Co₁₆Hf₆Si₇ (space group Fm3̄m, No. 225) | DFT (r2SCAN) | electric field gradient Vzz at Hf: 11.5 ×10²¹ V/m² | EFG asymmetry (Hf): 0.00 | magnitude of the Hf quadrupole coupling constant: 933 MHz | highest pure quadrupole resonance frequency of hafnium: 200 MHz
Ir₃RuLa₂ (space group P6₃/mmc, No. 194) | DFT (r2SCAN) | electric field gradient Vzz at La: 2.42 ×10²¹ V/m² | EFG asymmetry (La): 0.00 | magnitude of the La quadrupole coupling constant: 12.0 MHz | highest pure quadrupole resonance frequency of lanthanum: 2.58 MHz | EFG asymmetry (Ru): 0.00
CuY₂La (space group P4/mmm, No. 123) | DFT (r2SCAN) | electric field gradient Vzz at Cu: 0.56 ×10²¹ V/m² | EFG asymmetry (Cu): 0.00 | magnitude of the Cu quadrupole coupling constant: 2.98 MHz | highest pure quadrupole resonance frequency of copper: 1.49 MHz
AuRhLa (space group Pmma, No. 51) | DFT (r2SCAN) | electric field gradient Vzz at La: 3.88 ×10²¹ V/m² | EFG asymmetry (La): 0.95 | magnitude of the La quadrupole coupling constant: 19.3 MHz | highest pure quadrupole resonance frequency of lanthanum: 3.74 MHz | electric field gradient Vzz at Rh: 4.11 ×10²¹ V/m²